La4BiAsPTe [P2/m] / HSE / unit cell volume 252.6 Å³ / number of atoms in the cell 8
PbNi2F6 [P42/mnm] / r2SCAN+U / unit cell volume (18 atoms) 245.0 Å³
niningerite (MgS) / r²SCAN / unit cell volume 141.3 Å³ / number of formula units Z 4 / volume per atom 17.66 Å³
Sr2ZnAl3 [Cm] / r²SCAN / unit cell volume 295.8 Å³ / number of atoms in the cell 12
KLiTe [#187] / r²SCAN / unit cell volume (3 atoms) 95.85 Å³
Tl<sub>2</sub>MgCl<sub>4</sub> [#64] / r²SCAN / unit cell volume (Z = 4) 783.7 Å³
La<sub>2</sub>GeSi [#38] / r²SCAN / unit cell volume 212.0 Å³ / number of atoms in the cell 8
PtNiSe4 [P2/m] / rVV10 / unit cell volume (6 atoms) 122.4 Å³ / volume per atom 20.39 Å³
B<sub>2</sub>NAs [#164] / rev-vdW-DF2 / unit cell volume 38.87 Å³ / number of atoms in the cell 4 / volume per atom 9.716 Å³
Ga<sub>2</sub>AlN<sub>3</sub> [#186] / GGA-PBEsol / unit cell volume (12 atoms) 134.3 Å³
zinc-blende GaAs / PET-OMAD-S (machine-learned potential) / unit cell volume (Z = 4) 181.7 Å³
CsSc(SeO3)2 [Pnma] / HSEsol / unit cell volume (Z = 4) 682.4 Å³